dhcp Al (P63/mmc) by PET-OMat-S (machine-learned potential) => volume of the conventional unit cell (4 atoms) 65.78 Å³
In₂Ga₂As₃P (P3m1) by GGA-PBEsol => volume of the unit cell 197.8 Å³, number of formula units Z 1, volume per atom 24.73 Å³
Zr₂NTe (Pmm2) by GGA-PBE => unit cell volume (4 atoms) 73.91 Å³, volume per atom 18.48 Å³
BiOS (I4/mmm) by r2SCAN+D4 => cell volume 224.0 Å³, number of formula units Z 4, volume per atom 18.67 Å³
NiAs-type MoN by r²SCAN => unit-cell volume 39.84 Å³, number of formula units Z 2
CoNiSb₄ (P2/m) by r²SCAN => unit cell volume (Z = 1) 124.1 Å³
La₂ZnTi₃O₁₀ (I-4m2) by GGA-PBE => conventional cell volume (Z = 2) 404.3 Å³
Hf₂FeSi₂ (C2/m) by r2SCAN+rVV10 => cell volume 310.6 Å³, number of formula units Z 4, volume per atom 15.53 Å³
Hf₂RhCu₃ (P4mm) by HSE => unit cell volume (6 atoms) 92.73 Å³
Cu2Sn3Pb (Pn-3m) by r²SCAN => unit cell volume 274.4 Å³, number of atoms in the cell 12
Ba₂In₂Se₅ (Pbca) by rev-vdW-DF2 => unit-cell volume 2217 Å³, number of formula units Z 8
ordered In₀.₂₅Ga₀.₇₅Y (P4/mmm) by PET-OMat-S (machine-learned potential) => unit cell volume 190.8 Å³, number of atoms in the cell 8